amorphous Si72Ca28 oxide; r2SCAN+rVV10 (remark: a learned potential made the glass); cv (harmonic, 100 K) 0.283 J/(g K); cv (harmonic, 150 K) 0.434 J/(g K); cv (harmonic, 200 K) 0.555 J/(g K); cv (harmonic, 250 K) 0.653 J/(g K); cv (harmonic, 300 K) 0.733 J/(g K); cv (harmonic, 400 K) 0.852 J/(g K)
glassy ZrNbTa (atomic ratio Zr:Nb:Ta = 50:29:21); r²SCAN (remark: a learned potential made the glass; some cells are partly ordered); cv (harmonic, 500 K) 0.222 J/(g K); cv (harmonic, 600 K) 0.223 J/(g K)
Si–Mg–Ti–O glass (21.5 at.% Si, 14.9 at.% Mg, 1.9 at.% Ti and 61.7 at.% O); r2SCAN+rVV10 (remark: a learned potential made the glass); cv (harmonic, 500 K) 0.997 J/(g K); cv (harmonic, 600 K) 1.05 J/(g K)
In–W–Si–O glass (28.9 at.% In, 4.8 at.% W, 2.9 at.% Si and 63.4 at.% O); r2SCAN+rVV10 (remark: a learned potential made the glass); cv (harmonic, 500 K) 0.420 J/(g K); cv (harmonic, 600 K) 0.434 J/(g K)
Zn–Ge–In–O glass (20.8 at.% Zn, 12.5 at.% Ge, 8.3 at.% In and 58.3 at.% O); r2SCAN+rVV10 (remark: a learned potential made the glass); cv (harmonic, 500 K) 0.536 J/(g K); cv (harmonic, 600 K) 0.554 J/(g K)
amorphous Ge40Te60; r2SCAN+rVV10 (remark: a learned potential made the glass); cv (harmonic, 500 K) 0.234 J/(g K); cv (harmonic, 600 K) 0.234 J/(g K)
amorphous P11Se62S27; r2SCAN+rVV10 (remark: a learned potential made the glass); cv (harmonic, 100 K) 0.257 J/(g K); cv (harmonic, 150 K) 0.311 J/(g K); cv (harmonic, 200 K) 0.343 J/(g K); cv (harmonic, 250 K) 0.362 J/(g K); cv (harmonic, 300 K) 0.374 J/(g K); cv (harmonic, 400 K) 0.388 J/(g K)
Hf–Al–O glass (20.8 at.% Hf, 15.1 at.% Al and 64.2 at.% O); r2SCAN+rVV10 (remark: a learned potential made the glass); cv (harmonic, 500 K) 0.423 J/(g K); cv (harmonic, 600 K) 0.440 J/(g K)